GeSiS4 (I-4) / DFT (r2SCAN) / theoretical lowest direct bandgap: 3.00 eV